DFT results

rhombohedral TbPt2Al (space group R-3m) by DFT-PBE → unit-cell volume (hexagonal axes, Z = 9) 655.9 Å³, volume per atom 18.22 Å³
Ta$_4$Nb$_5$Rh (space group P4/mmm) by DFT-PBEsol → conventional cell volume (10 atoms) 171.7 Å³
CsCrBr3 (space group P63/mmc) by DFT-PBE → unit cell volume (Z = 2) 336.9 Å³
GaAlSb$_2$ (space group P$\bar{4}$m2) by DFT-PBE → unit cell volume 120.6 Å³, number of atoms in the cell 4
HfVFe$_4$ (space group F$\bar{4}$3m) by DFT-r2SCAN → cell volume (Z = 4) 327.4 Å³
CaGa$_2$Se$_2$Te$_2$ (space group Cccm) by DFT-HSE06 → unit cell volume 807.4 Å³, number of atoms in the cell 28
TaWCN (space group R3m) by DFT-PBEsol → volume of the conventional unit cell (hexagonal axes) 127.7 Å³, number of formula units Z 3, volume per atom 10.64 Å³
BaSrZrSnO$_6$ (space group Pmmm) by MACE-MPA-0+D3(BJ) (machine-learned potential) → conventional cell volume (10 atoms) 144.1 Å³
Zr$_2$NiAuIn (space group Cmmm) by MACE-MPA-0 (machine-learned potential) → volume of the unit cell 384.8 Å³, number of formula units Z 4
Zr$_4$BN$_2$ (space group Cmcm) by DFT-r2SCAN → cell volume V (28 atoms) 399.3 Å³, volume per atom 14.26 Å³
SiC$_2$F$_5$ (space group P$\bar{1}$) by DFT-r2SCAN → cell volume 935.0 Å³, number of atoms in the cell 64
InGaN$_2$ (space group I$\bar{4}$2d) by DFT-r2SCAN → cell volume V 214.0 Å³, number of atoms in the cell 16, volume per atom 13.38 Å³
Sr$_6$N$_3$Br$_2$F (space group P$\bar{3}$m1) by DFT-r2SCAN → unit cell volume 270.6 Å³, number of atoms in the cell 12
CaBePF (space group P4/nmm) by DFT-r2SCAN → unit cell volume (8 atoms) 116.6 Å³, volume per atom 14.57 Å³
K$_8$Bi$_2$Te (space group Immm) by DFT-HSE06 → volume of the unit cell 929.5 Å³, number of atoms in the cell 22
CdMgSSe (space group Pmm2) by DFT-r2SCAN → unit cell volume 102.8 Å³, number of formula units Z 1